r2SCAN+rVV10+SOC gives Cu2Ga2S3Te [C2, monoclinic] a unit cell volume of 324.8 Å³, a number of formula units Z of 2 and a volume per atom of 20.30 Å³.
MACE-MPA-0 (machine-learned potential) predicts that silicon(IV) oxide [P6222, hexagonal] has a unit cell volume (Z = 3) of 125.9 Å³.
TM predicts that hcp zirconium has a unit cell volume of 46.29 Å³ and a number of atoms in the cell of 2.
r2SCAN+U predicts that CaInNpCl6 [P-31c] has a unit cell volume (18 atoms) of 599.4 Å³.
r²SCAN predicts that B3V2 [Cmcm, orthorhombic] has a unit cell volume of 164.6 Å³, a number of atoms in the cell of 20 and a volume per atom of 8.230 Å³.
LAK gives S3SnZr [Pnma, orthorhombic] a unit cell volume (20 atoms) of 524.4 Å³ and a volume per atom of 26.22 Å³.
r2SCAN+rVV10 gives BiNbO4 [Cmcm] a unit cell volume (24 atoms) of 334.6 Å³.
PET-OMat-S (machine-learned potential) gives TaTiSi3C5 [Cm] a unit cell volume of 235.9 Å³ and a number of formula units Z of 2.
r2SCAN+U predicts that Ca2W3O8 [Cm] has a unit cell volume of 328.1 Å³, a number of formula units Z of 2 and a volume per atom of 12.62 Å³.
r2SCAN+rVV10 predicts that S4SnSrTl2 [P21212, orthorhombic] has a unit cell volume of 436.6 Å³, a number of formula units Z of 2 and a volume per atom of 27.29 Å³.
optB88-vdW predicts that C4HgN4S4Zn [I-4, tetragonal] (remark: doubtful: it relaxed to a cell whose proportions differ from the given one's by over 8%) has a unit cell volume (28 atoms) of 529.0 Å³.
GGA-PBEsol predicts that Au3F2H4Na3 [Cm, monoclinic] has a unit cell volume (Z = 2) of 355.2 Å³.
r2SCAN+D3(BJ) predicts that dibismuth triselenide [C2/m, monoclinic] has a unit cell volume (10 atoms) of 290.2 Å³ and a volume per atom of 29.02 Å³.
r2SCAN+rVV10 gives Ba2Te3 [I41/amd] a unit cell volume of 745.6 Å³ and a number of atoms in the cell of 20.
r²SCAN gives Ba2O6SnTi [Fm-3m, cubic] a unit cell volume of 536.1 Å³, a number of formula units Z of 4 and a volume per atom of 13.40 Å³.
r²SCAN predicts that NaY(CO3)2 [P63/m] has a unit cell volume of 240.8 Å³, a number of atoms in the cell of 20 and a volume per atom of 12.04 Å³.
GGA-PBE gives monoclinic CaO6Sr2W a unit cell volume of 283.8 Å³, a number of formula units Z of 2 and a volume per atom of 14.19 Å³.
r²SCAN predicts that Ca2HfO6Zr [P21/c, monoclinic] has a unit cell volume of 255.8 Å³ and a number of formula units Z of 2.
vdW-DF-C09 predicts that Ba2AlTaO6 [Fm-3m] has a unit cell volume of 505.4 Å³, a number of atoms in the cell of 40 and a volume per atom of 12.64 Å³.
GGA-PBEsol gives Ge2Sn [P-3m1, trigonal] a unit cell volume (6 atoms) of 160.0 Å³.
r²SCAN gives Cd2HgTe3 [Cmc21, orthorhombic] a unit cell volume (24 atoms) of 849.4 Å³.
PET-OMAD-S (machine-learned potential) predicts that MgCu2O4 [Pmna] has a unit cell volume of 145.8 Å³ and a number of atoms in the cell of 14.
PBE+D3(BJ) gives MgO2Sn [Pm, monoclinic] a unit cell volume of 190.1 Å³, a number of formula units Z of 3 and a volume per atom of 15.84 Å³.
r²SCAN gives Ge3La2Pd2 [Cmcm, orthorhombic] a unit cell volume (28 atoms) of 593.6 Å³.